crystal	space group	system	theory	result
Y3Sc2	C2/c	-	DFT (r2SCAN)	electrons per atom (filled shells, Y 4d) 2.2; band centre from the Fermi level (filled shells, Y 4d) -1.03 eV; electrons per atom (filled shells, Sc 3d) 1.7; band centre from the Fermi level (filled shells, Sc 3d) -0.85 eV
Sc3Ga	P63/mmc	-	DFT (r2SCAN)	shear modulus 42 GPa; Young's modulus 105 GPa
LiZnH$_3$	R$\bar{3}$c, no. 167	-	r²SCAN+D3(BJ)	mean electronic relative permittivity 4.236; long-wavelength refractive index (mean over directions) 2.058; birefringence (extraordinary less ordinary index) -0.066
VW$_3$Cr$_4$	P4/mmm, no. 123	point defect Fe$_{V}$, substituted fraction x = 1/4	DFT-PBEsol	substitution energy 1.0 eV
CoRh$_4$Pt$_5$	Pmmm, no. 47	-	DFT (r2SCAN)	shear modulus 101 GPa; Young's modulus 268 GPa; Poisson ratio 0.32; density 16.7 g/cm³; hydrostatic bulk modulus 252 GPa; universal anisotropy index 0.60
WN(10$\bar{1}$0) on an InPS$_4$(100) substrate	-	-	r²SCAN+rVV10	shortest distance across 3.09 Å; interface dipole 0.20 eV
TiNbO$_4$	C2/m, no. 12	-	r²SCAN+U and HSE06	highest polar longitudinal frequency 897 cm-1
CaCuAlGe2	I-4m2	-	DFT (r2SCAN)	resistivity times mean free path along worst axis 20.4 ×10⁻¹⁶ Ω m²